Calculated properties

[r²SCAN+rVV10] triclinic C12H12N2O2S in No. 2: elastic constant (C24) = 2.0 GPa, elastic constant (C25) = -0.4 GPa, elastic constant (C26) = 5.6 GPa, elastic constant (C34) = 7.5 GPa, elastic constant (C35) = 7.9 GPa, elastic constant (C36) = 3.3 GPa
[r²SCAN+U] monoclinic Na2Ti3Cl8 (sodium titanium chloride) in No. 12: elastic constant (C11) = 41.0 GPa, elastic constant (C12) = 16.6 GPa, elastic constant (C13) = 14.9 GPa, elastic constant (C22) = 43.0 GPa, elastic constant (C23) = 14.9 GPa, elastic constant (C33) = 45.7 GPa